Calculated properties

We ran vdW-DF3-opt2 on MoOICl₃ (P1) and found that its unit cell volume (6 atoms) is 148.1 Å³.

We ran r2SCAN+rVV10 on AuZnBi (Cmcm) and found that its unit cell volume is 264.8 Å³, its number of formula units Z is 4 and its volume per atom is 22.07 Å³.

We ran r2SCAN+rVV10 on Mn3Pb (P63/mmc) and found that its unit cell volume is 141.9 Å³, its number of atoms in the cell is 8 and its volume per atom is 17.74 Å³.

When Bi₄Fe₂O₉ (Pc) is calculated with r2SCAN+U, the unit cell volume is 452.7 Å³, the number of atoms in the cell is 30 and the volume per atom is 15.09 Å³.

We ran PET-MAD-S 1.6 (machine-learned potential) on enargite-type copper thiophosphate and found that its unit cell volume is 275.0 Å³ and its number of formula units Z is 2.

We ran HSE06 on MgLu₂Ag (Fm3̄m) and found that its unit cell volume (Z = 4) is 390.0 Å³.

When yttrium(III) telluride (R3̄m) is calculated with r2SCAN+D4, the unit cell volume (hexagonal axes) is 525.3 Å³, the number of formula units Z is 3 and the volume per atom is 35.02 Å³.

When PbBi₂Po₄ (R3̄m) is calculated with optB86b-vdW, the unit cell volume (hexagonal axes, 21 atoms) is 764.4 Å³.